Computed values

ZrSnTe3 [C2/m] by HSE06 -> volume of the unit cell 683.0 Å³, number of atoms in the cell 20
X2-O$_{5}$Sc$_{2}$Si by PBEsol -> volume of the unit cell (64 atoms) 743.9 Å³
AlGaP$_{2}$ [No. 26] by MACE-MPA-0 (machine-learned potential) -> volume of the unit cell 167.4 Å³, number of formula units Z 2
Al$_{4}$LaTi [No. 191] by r2SCAN -> volume of the unit cell 120.8 Å³, number of formula units Z 1
chalcopyrite AlAs$_{2}$In by r²SCAN+rVV10 -> volume of the unit cell 403.0 Å³, number of formula units Z 4
AsIn$_{2}$N [No. 156] by LDA -> volume of the unit cell 83.45 Å³, number of atoms in the cell 4, volume per atom 20.86 Å³
Pt6CdAl [P4/mmm] by PBEsol -> volume of the unit cell (Z = 1) 121.2 Å³
Fe$_{2}$Ga$_{3}$Mn$_{4}$ [No. 12] by r2SCAN -> volume of the unit cell 472.7 Å³, number of atoms in the cell 36